Computed values

| Compound | Symmetry | Method | Remark | Result |
|---|---|---|---|---|
| TiNb2CN2 | P3m1 | DFT-PBEsol | - | unit cell volume (6 atoms) 61.82 Å³ |
| tetragonal BeLiP | #129 | DFT-PBEsol | - | unit-cell volume (Z = 2) 77.54 Å³; volume per atom 12.92 Å³ |
| triclinic Cs2H2O4Si | #2 | DFT-r2SCAN | - | volume of the unit cell 293.2 Å³; number of formula units Z 2 |
| orthorhombic La2O7PbZr | #74 | DFT-r2SCAN | - | unit cell volume (44 atoms) 649.9 Å³ |
| rhombohedral SSeW | #160 | PBEsol+D3(BJ)-ATM | - | unit cell volume (hexagonal axes) 158.6 Å³; number of atoms in the cell 9; volume per atom 17.63 Å³ |
| orthorhombic CoFe3 | #65 | SevenNet-l3i5 (machine-learned potential) | - | cell volume V 89.40 Å³; number of formula units Z 2 |
| tetragonal AuCl2Rb | #123 | r²SCAN+rVV10 | - | volume of the conventional unit cell 129.8 Å³; number of atoms in the cell 4; volume per atom 32.44 Å³ |
| monoclinic Cd3Ir2Sr2Zn | #6 | r²SCAN+rVV10 | - | unit cell volume 192.9 Å³; number of atoms in the cell 8; volume per atom 24.11 Å³ |
| Gd2S3-type scandium sesquioxide | - | DFT-r2SCAN | - | conventional cell volume (Z = 4) 206.4 Å³ |
| rhombohedral Hg2In2Te | #166 | r²SCAN+rVV10 | - | volume of the conventional unit cell (hexagonal axes) 420.9 Å³; number of atoms in the cell 15 |
| rhombohedral Cs3CuSe2 | #167 | DFT-PBE | - | unit cell volume (hexagonal axes, Z = 6) 1605 Å³ |
| orthorhombic samarium orthochromite | - | optB88-vdW | - | unit cell volume 227.8 Å³; number of atoms in the cell 20 |
| CaMg2Cu4 | I4/mcm | SevenNet-0 (machine-learned potential) | - | unit cell volume 493.9 Å³; number of atoms in the cell 28 |
| cubic Cd3IrO6 | #206 | DFT-r2SCAN | - | volume of the conventional unit cell (80 atoms) 1058 Å³; volume per atom 13.22 Å³ |
| α-aluminium | - | DFT-HSE06 | - | cell volume V 65.38 Å³; number of atoms in the cell 4; volume per atom 16.34 Å³ |
| trigonal Ba2RaSe3 | #164 | DFT-PBEsol | doubtful: it relaxed to a cell whose proportions differ from the given one's by over 8% | cell volume (Z = 1) 217.1 Å³ |
| rhombohedral antimony(III) azide (Sb(N3)3) | #148 | r²SCAN+rVV10 | - | unit cell volume (hexagonal axes) 840.0 Å³; number of atoms in the cell 60 |
| monoclinic Al3As2Ga3Sb4 | #8 | PET-OMat-S (machine-learned potential) | - | unit cell volume 667.6 Å³; number of formula units Z 2; volume per atom 27.82 Å³ |
| trigonal NiP2W | #164 | PET-OMat-S (machine-learned potential) | - | cell volume V 54.61 Å³; number of atoms in the cell 4 |
| alpha-As2BaZn2 | #62 | vdW-DF2 | - | conventional cell volume (20 atoms) 528.6 Å³ |
| tetragonal CdLi2Se4Sn | #121 | MACE-MPA-0 (machine-learned potential) | - | unit cell volume 431.2 Å³; number of atoms in the cell 16; volume per atom 26.95 Å³ |
| trigonal HgSe2Zn | #156 | Stillinger-Weber (force field) | - | unit cell volume 101.1 Å³; number of formula units Z 1; volume per atom 25.27 Å³ |
| TaNbRu6 | P4/mmm | DFT-PBEsol | - | volume of the conventional unit cell 114.4 Å³; number of formula units Z 1 |
| trigonal C8Si7Ti | #156 | DFT-PBE | - | unit cell volume 174.2 Å³; number of atoms in the cell 16 |
| tetragonal LaO5Tc | #129 | DFT-r2SCAN | - | conventional cell volume 247.1 Å³; number of formula units Z 2 |
| tetragonal argentic fluoride (AgF2) | #136 | DFT-r2SCAN | - | unit-cell volume (Z = 2) 87.30 Å³ |
| Mg4InGa3Sb4Se4 | Pm | r²SCAN+rVV10 | - | cell volume V 450.1 Å³; number of formula units Z 1 |
| monoclinic C17H20O | #9 | r²SCAN+rVV10 | - | cell volume 1271 Å³; number of formula units Z 4; volume per atom 8.360 Å³ |
| tetragonal CGe2LaW2 | #123 | DFT-r2SCAN | - | conventional cell volume 101.9 Å³; number of formula units Z 1 |
| hexagonal HfN3TiZr | #187 | PET-MAD-S 1.6 (machine-learned potential) | - | unit cell volume 132.3 Å³; number of formula units Z 2 |
| Na5LiF6 | P-3m1 | DFT-PBE | - | unit cell volume (Z = 1) 147.8 Å³ |
| 4Hc-tantalum(IV) selenide | - | optB86b-vdW | - | unit cell volume 262.8 Å³; number of formula units Z 4; volume per atom 21.90 Å³ |